Computed values

crystal; symmetry; theory; result
Ta2CoSi2; P4/mbm; PET-OMat-S (machine-learned potential); volume of the unit cell (10 atoms) 142.1 Å³
AuRaTeF; P4/nmm; r²SCAN; cell volume V (Z = 2) 206.6 Å³
ErAuCu4; F-43m; r²SCAN; "cell volume 350.8 Å³; number of formula units Z 4"
AlAuTi; P6_3/mmc; r2SCAN+SOC; unit cell volume (6 atoms) 96.80 Å³
Tl2HgSnSe4; I-42m; HSE; "unit cell volume 469.3 Å³; number of formula units Z 2; volume per atom 29.33 Å³"
MnZnS2; Pmc2_1; r²SCAN; "conventional cell volume (8 atoms) 164.0 Å³; volume per atom 20.50 Å³"
V6NaS8; P2; r²SCAN; "cell volume V 263.6 Å³; number of atoms in the cell 15; volume per atom 17.57 Å³"
NbAs2; C2/m; r²SCAN; "cell volume (12 atoms) 218.6 Å³; volume per atom 18.22 Å³"
Pd4RhTi5; P4/mmm; r²SCAN; "volume of the unit cell 153.2 Å³; number of atoms in the cell 10"
HfGeTe3; C2/m; r2SCAN+rVV10; "cell volume V 609.6 Å³; number of atoms in the cell 20"
AlAuSSe; Pm; r2SCAN+D3(BJ); unit cell volume (8 atoms) 185.6 Å³
Co2Ti3; P4/mmm; r²SCAN; volume of the unit cell (Z = 2) 140.6 Å³
GaHf4S8; F-43m; HSE; "unit cell volume 1132 Å³; number of formula units Z 4"
NaRuO3; P21/m; r²SCAN; unit cell volume (Z = 2) 118.3 Å³
ZnCu2SiTe4; I-42m; HSE06+D3; "unit cell volume 408.2 Å³; number of formula units Z 2; volume per atom 25.51 Å³"
marcasite iron disulphide; Pnnm; LDA; "cell volume 77.22 Å³; number of formula units Z 2; volume per atom 12.87 Å³"
Cu2ScO4; I4_1/a; MACE-MPA-0 (machine-learned potential); "volume of the conventional unit cell 285.0 Å³; number of formula units Z 4"
ordered Hf0.25Zr0.25Ti0.5O2; C222; GGA-PBEsol; "cell volume 302.8 Å³; number of atoms in the cell 24"
CsNaFe2S4; P21; r²SCAN; conventional cell volume (16 atoms) 405.9 Å³
YB; Cmcm; LDA; "unit cell volume 138.3 Å³; number of formula units Z 4; volume per atom 17.29 Å³"
ZrMo4O14; P-1; rev-vdW-DF2; "cell volume 569.2 Å³; number of formula units Z 2; volume per atom 14.98 Å³"
Fe3PdP2; Pmc21; r²SCAN; unit cell volume (Z = 2) 142.2 Å³
Ga2ZnY3; I4/mmm; SevenNet-0 (machine-learned potential); "unit cell volume 554.3 Å³; number of formula units Z 4"
Sc4Se3S; Pm-3m; revTPSS; "cell volume V 156.6 Å³; number of formula units Z 1; volume per atom 19.57 Å³"